With PBEsol on HSE06 bands, we obtain for hole carriers in rutile MgF2 (space group P42/mnm) (remark: At their thermal speed the carriers would travel less than 0.5 nm between collisions, so transport in bands, which the calculation assumes, doesn't hold) an all-valley density-of-states mass m_DOS at 300 K of 3.0 m0, an effective DOS at 300 K of 13 ×10¹⁹ per cm³, a modeled Seebeck coefficient at a carrier concentration of 1 × 10¹⁸ cm⁻³ and 300 K of 580 μV K⁻¹, a modeled (S²σ)_max at 300 K of 1.9 μW/(cm K²), a high-frequency dielectric constant of 1.90 and an εs of 5.3.

With PBEsol on HSE06 bands+SOC, we obtain for hole carriers in 1T-HfSe2 (space group P-3m1) an all-valley density-of-states mass m_DOS at 300 K of 0.53 m0, an effective DOS at 300 K of 0.98 ×10¹⁹ per cm³, a modeled Seebeck coefficient at a carrier concentration of 1 × 10¹⁸ cm⁻³ and 300 K of 400 μV K⁻¹, a modeled (S²σ)_max at 300 K of 6.6 μW/(cm K²), a high-frequency dielectric constant of 10.4 and an εs of 46.5.